Simulation summary

## zinc-blende gallium antimonide (F$\bar{4}$3m)
AM05 results
cell volume (Z = 4): 230.1 Å³
volume per atom: 28.77 Å³